Computed values

| Compound | Space group | System | Method | Result |
|---|---|---|---|---|
| platinum (100) [Fm-3m]/LaMg2 (100) [Fd-3m], fit 4 | - | - | r²SCAN+rVV10 | smallest cross-interface atomic separation 2.59 angstrom |
| rhombohedral MgTe | R-3m | evaluated at temperature T = 600 K | r²SCAN+rVV10 | median speed of the phonons responsible for heat conduction along the hardest heat-flow direction 0.89 km s⁻¹; median lifetime of heat-carrying phonons along the direction of lowest thermal conductivity 22 ps |
| monoclinic La2PaRb2S6 | C2/m | - | r²SCAN+rVV10 | energy above hull (E_hull) 42 meV/atom; E_coh 5.32 eV/atom; crystal density 4.09 g/cm3; SOC-corrected formation energy -2.096 eV/atom |
| orthorhombic O4PdSb | Cmmm | - | r²SCAN+rVV10 | net magnetization 0.00 Bohr magnetons per atom |